DFT results

| crystal | space group | system | theory | result |
|---|---|---|---|---|
| Rb2CuScBr6 | Fm-3m | - | r²SCAN+rVV10 shifted to the HSE06 gap | energy at which direct absorption first reaches 10 per micrometre 3.68 eV; coefficient of direct absorption for 589 nm light 0.00 per μm; photovoltaic efficiency limit of a 0.5 μm film from direct optical transitions 0.9 % |
| MgPTe3 | C2/m | - | r²SCAN+rVV10 | electron m* (∥ b) 0.33 m₀; me* (17° from [10−1]) 0.39 m₀; me* (12° from [101]) 1.1 m₀ |
| La5P4S | C2/m | B substituting for P (site 1 of 2), 1 in 12 | DFT (r2SCAN) | unit-cell parameter a 7.372 Å; unit cell dimension b 21.30 Å; c 4.261 Å; avg. dopant–NN distance (6 neighbors) 2.923 Å; volume change per atom -0.614 % |
| ScIrAu2 | P4/mmm | - | DFT (r2SCAN) | unscreened free-electron (Drude) plasma energy 3.08 eV; smallest eigenvalue of the unscreened plasma frequency tensor 2.66 eV; lowest plasmon excitation energy 11.68 eV; solar absorptivity of the opaque material 40 %; T_vis of a 10 nm film 10 %; width of the hyperbolic frequency range 0.00 eV |